Simulation summary

Compound & Space group & Functional & max. polar LO freq. [1/cm] \\
\hline
Ba$_{3}$SnTeS$_{4}$ & #63 & r²SCAN and r²SCAN+rVV10 & 412 \\
Sn$_{2}$Se$_{3}$S & #2 & r²SCAN and r²SCAN+rVV10 & 304 \\
alpha-calcium zinc phosphate & - & DFT (r2SCAN) & 1196 \\
Sr$_{4}$MnF$_{10}$ & #87 & r²SCAN+U and HSE06 & 402 \\